DFT results

* LaCuO3 in R-3c, -1% biaxial strain in the (10-10) plane: SCAN density of electronic states g(E) within roughly 0.2 eV on either side of the Fermi level 0.254 states/eV per atom
* Au4Mg3 in Immm: DFT (PBEsol) density of electronic states g(E) within roughly 0.2 eV on either side of the Fermi level 0.279 states/eV per atom
* SrMgAu$_2$Al$_2$ in P$\bar{3}$m1, No. 164: r2SCAN meta-GGA density of electronic states g(E) within roughly 0.2 eV on either side of the Fermi level 0.308 states/eV per atom
* NiAgAs in F$\bar{4}$3m, No. 216: AM05 density of electronic states g(E) within roughly 0.2 eV on either side of the Fermi level 0.620 states/eV per atom, average v$_F$ 5.928 10⁵ m/s